First-principles data

Al2 Cu5 Ni1 (Pmmm)
functional: PBEsol
calculated band gap: 0.0 eV

aluminum, slab cut parallel to the (0001) plane, t ≈ 14 Å, outermost Al atoms replaced with Ag
functional: PBEsol
calculated band gap: 0.0 eV

γ-CuTi-type TiAg
functional: rMS-RPBEl
calculated band gap: 0.0 eV

BeCN2 (I-42d), at 3 GPa
functional: GLLB-SC
calculated band gap: 6.7 eV